| Compound | Symmetry | System | lab value | Method | Result |
|---|---|---|---|---|---|
| SrAcFeTaO6 | P21 | - | - | harmonic phonons (r²SCAN+U, with PBEsol+U's Born charges) | r2SCAN+U top-to-bottom frequency ratio of the first phonon gap (1 if gapless) 1.02; E_ZPE (r²SCAN+U) 55.4 meV atom⁻¹; r2SCAN+U vibrational entropy S_vib at 298 K 243 J/(mol K); C_V at 298 K (harmonic, r²SCAN+U) 204 J/(mol K) |
| HfZr2C2 | C2/c | - | - | r2SCAN | energy above the ground-state hull 54 meV atom⁻¹; E_coh 7.44 eV/atom; DOS at E_F 0.45 per eV per atom; γ_band 5.35 mJ/(mol K²); mass density 8.26 g cm⁻³; ΔE_f with SOC -0.847 eV/atom |
| MoAl5 | P6322 | - | - | PBEsol | third-law entropy at 298.15 K 138.06 J/(mol K) |
| LaGe (lanthanum monogermanide) | Cmcm | - | - | r²SCAN, harmonic | r²SCAN-calculated S_vib at 298 K 82.4 J/(mol K); r2SCAN frequency of the highest-lying Γ phonon before the LO-TO correction 182 cm-1; r2SCAN imaginary soft-mode frequency (most negative value, 0 if none) 0 cm-1; lowest zone-centre optical mode frequency calculated with r2SCAN (negative if imaginary) 75 cm-1; avg. phonon freq. (DFT, r2SCAN) 116 cm-1; zero-point energy E_ZP from r2SCAN phonons 21.5 meV atom⁻¹ |
| RbTbCdTe3 | Cmcm | - | - | r²SCAN+rVV10 | vibrational entropy S_vib at T = 50 K 61.2 J/(mol K); vibrational entropy S_vib at T = 100 K 138.0 J/(mol K); vibrational entropy S_vib at T = 200 K 233.4 J/(mol K); vibrational entropy S_vib at T = 298 K 291.0 J/(mol K); vibrational entropy S_vib at T = 600 K 394.8 J/(mol K); vibrational entropy S_vib at T = 1000 K 471.0 J/(mol K) |
| ordered Hg0.5Zn0.5Se | I-42d | - | - | r²SCAN+rVV10 | vibrational entropy S_vib at T = 50 K 18.4 J/(mol K); vibrational entropy S_vib at T = 100 K 38.6 J/(mol K); vibrational entropy S_vib at T = 200 K 67.6 J/(mol K); vibrational entropy S_vib at T = 298 K 86.2 J/(mol K); vibrational entropy S_vib at T = 600 K 120.4 J/(mol K); vibrational entropy S_vib at T = 1000 K 145.8 J/(mol K) |
| Mg2ZrRh3 | P-3m1 | - | - | r2SCAN | energy above the ground-state hull 0.0 meV atom⁻¹; E_coh 5.00 eV/atom; DOS at E_F 0.25 per eV per atom; γ_band 3.60 mJ/(mol K²); mass density 7.93 g cm⁻³ |
| Sc2Fe3Sn | P63/mmc | - | - | r2SCAN | energy above the ground-state hull 93 meV atom⁻¹; E_coh 4.49 eV/atom; DOS at E_F 0.35 per eV per atom; γ_band 4.98 mJ/(mol K²); mass density 6.31 g cm⁻³; ΔE_f with SOC -0.270 eV/atom |
| ordered Ba0.5Sr1.5Mg | P4mm | - | - | r2SCAN | energy above the ground-state hull 31 meV atom⁻¹; E_coh 1.84 eV/atom; DOS at E_F 0.94 per eV per atom; γ_band 6.60 mJ/(mol K²); mass density 2.75 g cm⁻³ |
| Rh2ZrS5 | Cmcm | - | - | PET-MAD, harmonic, on a structure that the potential relaxed and DFT didn't | upper-to-lower edge frequency ratio of the lowest phonon band gap (machine-learning potential, 1 if no gap) 1.03; MLIP zero-point energy E_ZPE 42.1 meV atom⁻¹; vibrational contribution to the entropy at T = 298 K (ML potential) 213.6 J/(mol K) |
| La2Te | Cmcm | - | - | r²SCAN+rVV10 | energy above the ground-state hull 34 meV atom⁻¹; E_coh 4.86 eV/atom; DOS at E_F 0.87 per eV per atom; γ_band 6.18 mJ/(mol K²); mass density 6.77 g cm⁻³; ΔE_f with SOC -1.198 eV/atom |
| MgO | P63/mmc | - | MgO (periclase, Fm-3m): standard entropy = 26.951 J/(mol K) (298 K) | r²SCAN, harmonic | edge wavenumber ratio ν_high/ν_low for the first gap in the r2SCAN lattice vibration spectrum (1 in the absence of a gap) 1; zero-point energy E_ZP from r2SCAN phonons 74.4 meV atom⁻¹; r²SCAN-calculated S_vib at 298 K 27.0 J/(mol K); harmonic vibrational heat capacity per unit volume at 298 K calculated with r2SCAN 3.26 MJ/(m³·K) |
| SnVS3Se | P3m1 | - | - | PBEsol+DMFT | electronic specific-heat coefficient γ 44.424 mJ/(mol K²) |
| Nb5Sb4 | I4/m | - | density = 8.17 g/cm³ | r2SCAN | energy above the ground-state hull 0.0 meV atom⁻¹; E_coh 5.07 eV/atom; DOS at E_F 0.46 per eV per atom; γ_band 9.72 mJ/(mol K²); mass density 8.18 g cm⁻³; ΔE_f with SOC -0.367 eV/atom |
| NiAuAg2 | R3m | - | - | PBEsol+DMFT | electronic specific-heat coefficient γ 12.744 mJ/(mol K²) |
| VMo2Cr | Fm-3m | - | - | r2SCAN | energy above the ground-state hull 112 meV atom⁻¹; E_coh 4.84 eV/atom; DOS at E_F 0.55 per eV per atom; γ_band 5.16 mJ/(mol K²); mass density 8.81 g cm⁻³ |
| Th2GeSe | R-3m | - | - | r²SCAN+rVV10 | energy above the ground-state hull 0.0 meV atom⁻¹; E_coh 6.27 eV/atom; DOS at E_F 0.62 per eV per atom; γ_band 5.88 mJ/(mol K²); mass density 9.40 g cm⁻³; ΔE_f with SOC -1.395 eV/atom |
| Sc2MnNi9 | P4/mmm | - | - | r2SCAN | energy above the ground-state hull 42 meV atom⁻¹; E_coh 4.72 eV/atom; DOS at E_F 0.58 per eV per atom; γ_band 16.3 mJ/(mol K²); mass density 7.76 g cm⁻³ |
| LaPt2Zn2 | I4/mmm | - | - | r2SCAN | energy above the ground-state hull 0.0 meV atom⁻¹; E_coh 4.54 eV/atom; DOS at E_F 0.40 per eV per atom; γ_band 4.75 mJ/(mol K²); mass density 11.29 g cm⁻³; ΔE_f with SOC -0.870 eV/atom |
| SrZn2AsP | Pnma | - | - | PET-MAD, harmonic, at constant volume, on a structure that the potential relaxed and DFT didn't | constant-volume heat capacity C_V at 298 K (MLIP, harmonic approximation) 118.0 J/(mol K) |
| YBiV2O8 | I-4m2 | - | - | r2SCAN | vibrational entropy S_vib at T = 50 K 20 J/(mol K); vibrational entropy S_vib at T = 100 K 72 J/(mol K); vibrational entropy S_vib at T = 200 K 176 J/(mol K); vibrational entropy S_vib at T = 298 K 259 J/(mol K); vibrational entropy S_vib at T = 600 K 436 J/(mol K); vibrational entropy S_vib at T = 1000 K 581 J/(mol K) |
| RuWO5 (110) surface | Pmma | film 4.0 angstroms in thickness | - | PBEsol+DMFT | electronic specific-heat coefficient γ 5.649 mJ/(mol K²) |
| Ni3Cu | R-3m | - | - | r2SCAN | energy above the ground-state hull 26 meV atom⁻¹; E_coh 4.44 eV/atom; DOS at E_F 1.02 per eV per atom; γ_band 9.60 mJ/(mol K²); mass density 9.28 g cm⁻³ |
| TiTaSe | P4/nmm | - | - | r²SCAN+rVV10 | energy above the ground-state hull 20 meV atom⁻¹; E_coh 6.18 eV/atom; DOS at E_F 0.55 per eV per atom; γ_band 3.90 mJ/(mol K²); mass density 9.21 g cm⁻³; ΔE_f with SOC -0.861 eV/atom |
| LaMg4Zn2 | Cmmm | - | - | r2SCAN | energy above the ground-state hull 3 meV atom⁻¹; E_coh 2.16 eV/atom; DOS at E_F 0.55 per eV per atom; γ_band 9.10 mJ/(mol K²); mass density 3.83 g cm⁻³ |
| Fr2Hg2F7 | C2/m | - | - | r2SCAN | energy above the ground-state hull 19 meV atom⁻¹; DOS at E_F 0.29 per eV per atom; γ_band 7.5 mJ/(mol K²); mass density 7.15 g cm⁻³; ΔE_f with SOC -2.010 eV/atom |
| Sc4Sb2PS | P2/m | - | - | r2SCAN | energy above the ground-state hull 60 meV atom⁻¹; E_coh 4.93 eV/atom; DOS at E_F 0.31 per eV per atom; γ_band 5.92 mJ/(mol K²); mass density 4.67 g cm⁻³; ΔE_f with SOC -1.484 eV/atom |
| Ti11Co4Al9 | Cmmm | - | - | r2SCAN | energy above the ground-state hull 16 meV atom⁻¹; E_coh 4.74 eV/atom; DOS at E_F 0.48 per eV per atom; γ_band 27.1 mJ/(mol K²); mass density 4.62 g cm⁻³ |
| Mg3HfTi2Ni6 | Cmmm | - | - | PBEsol+DMFT | electronic specific-heat coefficient γ 23.44 mJ/(mol K²) |
| Ca4MgAg | P4/mmm | - | - | r2SCAN | energy above the ground-state hull 38 meV atom⁻¹; E_coh 2.27 eV/atom; DOS at E_F 0.91 per eV per atom; γ_band 12.90 mJ/(mol K²); mass density 2.46 g cm⁻³ |
| ordered Ba0.5Sr0.5Al | Amm2 | - | - | r2SCAN | energy above the ground-state hull 69 meV atom⁻¹; E_coh 2.95 eV/atom; DOS at E_F 0.97 per eV per atom; γ_band 4.58 mJ/(mol K²); mass density 3.18 g cm⁻³ |
| V4CoGaC2 | P-6m2 | - | - | r2SCAN | energy above the ground-state hull 84 meV atom⁻¹; E_coh 5.63 eV/atom; DOS at E_F 0.44 per eV per atom; γ_band 8.32 mJ/(mol K²); mass density 6.56 g cm⁻³ |